Calculated properties

Cu6Sn5O16 (copper tin oxide) (space group No. 2) | r²SCAN+rVV10 | magnetic moment per formula unit: 0.00 μB
NaLiMoF6 (sodium lithium molybdenum fluoride) (space group No. 15) | r²SCAN+U | magnetic moment per formula unit: 2.00 μB
CuFe2CoNi (space group P4mm) | PBEsol (remark: another spin order may be lower) | magnetic moment per formula unit: 6.89 μB
Fe7Ni16B6 (iron nickel boride) (space group No. 216) | r2SCAN | magnetic moment per formula unit: 24.66 μB